CaMg3O4 (Pm-3m) | PBEsol | transverse acoustic velocity vT in polycrystalline form: 5.545 km s⁻¹ | Debye temperature derived from elastic moduli: 828.8 K
NaLi(BF4)2 (C2/m) | an optimally tuned hybrid | calculated bandgap energy: 14.97 eV
CaGaAlSe4 (I-4) | HSE06 | calculated bandgap energy: 3.72 eV
RbSnF3 (R3m) | r2SCAN | ε_elec from r2SCAN: 2.73
Li2Si3B2O10 (I-42d) | r2SCAN | mass per unit volume: 2.73 g/cc | decomposition energy (negative if stable): 71 meV per atom | cohesive energy per atom: 6.15 eV/atom
zinc-blende GaBi(110) surface, 11.2-Å-thick slab | PBEsol | mean nearest-neighbour distance: 2.727 angstrom | geometric slab thickness excluding atomic radii: 9.470 angstrom | minimum interatomic distance: 2.707 angstrom
YAB (YAl3(BO3)4), temperature: 300, mass of: Y, mass: 144.2 | Boltzmann equation in r²SCAN, with Y's mass set to 144.2 | average lattice thermal conductivity at 300 K (BTE, r2SCAN) with the atomic mass of one element changed: 10.10 W/(m K) | largest principal value of the r2SCAN BTE lattice thermal conductivity tensor at 300 K with the mass of one element artificially altered: 10.28 W/(m K) | lattice thermal conductivity along the least conductive direction at 300 K (BTE, r2SCAN, one element's atomic mass modified): 10.01 W/(m K) | κ_lat anisotropy ratio (max/min) at 300 K from the r2SCAN phonon BTE with mass substitution on a single element: 1.03 | direction-averaged κL at 300 K without isotope scattering (r2SCAN phonon BTE, modified atomic mass for one element): 10.15 W/(m K) | mean relative phonon linewidth at 300 K (BTE, r2SCAN, one element's mass changed): 1.0 %
calcite-type MgCO3, under biaxial strain of +1% in the (0001) plane | TPSS | electron effective mass: 1.18 mₑ